Calculated properties

- RbTl2PuCl6 (P2_1/c, #14): r2SCAN+U minimum Pu–Cl interatomic distance 2.73 Å, minimum Tl–Cl interatomic distance 3.13 Å, minimum Rb–Cl interatomic distance 3.22 Å
- NaBa3PdO6 (R-3c): r2SCAN meta-GGA minimum Pd–O interatomic distance 2.02 Å, minimum Na–O interatomic distance 2.42 Å, minimum Ba–O interatomic distance 2.69 Å